| crystal | symmetry | case | theory | remark | result |
|---|---|---|---|---|---|
| CrSn2F6 | P-1 | - | r2SCAN+U+rVV10 and HSE06 | - | electronic permittivity 3.13; ionic permittivity 6.72; refractive index 1.77; birefringence 0.127; reflectance below the gap 0.077; electronic polarisability 13.8 Å³ per formula unit |
| tetragonal MoRu4Al3 | P4/mmm, no. 123 | neutral Mo vacancy (VMo), 32-atom cell, from the pure elements | DFT (r2SCAN) | - | formation energy 4.05 eV |
| monoclinic NbVO4 | P21/c, no. 14 | - | r2SCAN+U | - | magnetic moment 0.00 μB/atom |
| orthorhombic ordered Sr0.5Ca0.5Si | Pmc21, no. 26 | - | DFT (r2SCAN) | - | states at the Fermi level 0.30 per eV per atom |
| monoclinic V2O5(001) surface | C2/m, no. 12 | outermost layer O, subsurface V | r2SCAN+rVV10 | - | surface energy 0.26 J/m2 |
| orthorhombic Li8ZrSnO8 | Amm2, no. 38 | - | DFT-PBEsol | - | electron effective mass 0.68 m_e |
| rhombohedral SrGa2SnO6 | R-3, no. 148 | - | DFT (r2SCAN) | - | strongest infrared line 431 cm-1; strongest infrared line's intensity 2767 km/mol; total infrared intensity 5855 km/mol; highest polar longitudinal frequency 649 cm-1 |
| sodalite-type Ca4Al6O13 | - | substitutional Cl impurity at the O site (ClO), site 2a at 0 0 0 | r2SCAN with HSE06 band edges | - | zero phonon line (hole capture at charge 0) 5.22 eV; relaxation energy (hole capture at charge 0) 2.36 eV; emission peak if radiative (hole capture at charge 0) 2.86 eV; emission width at 300 K (hole capture at charge 0) 0.85 eV |
| rhombohedral ScSb3Te6 | R-3m, no. 166 | at 300 K | r2SCAN+rVV10 | - | cubic forces at classical thermal displacements percent of harmonic 21; four phonon percent of heat carrying phonons scattering 7; tunnelling percent of conductivity 14 |
| orthorhombic Re3HSe4 | Cmcm, no. 63 | - | r2SCAN+rVV10 | - | volume 20.4 Å³/atom |
| triclinic Li6Sn2O7 | P-1, no. 2 | - | DFT (r2SCAN) | - | electron effective mass 0.47 m_e |
| DyTiO3Cl | C2/m | electrons | r2SCAN + spin-orbit coupling | The electrons are so heavy that they may hop rather than move in bands, which the calculation assumes | Seebeck coefficient at 900 K (doping 1e+18 per cm³) -798 μV/K; Seebeck coefficient at 900 K (doping 1e+19 per cm³) -600 μV/K; Seebeck coefficient at 900 K (doping 1e+20 per cm³) -401 μV/K; Seebeck coefficient at 900 K (doping 1e+21 per cm³) -199 μV/K |